First-principles data

DFT-r2SCAN run on BaMn3Cr4O12 [Im-3] finished: total magnetic moment = 23.0 μB per formula unit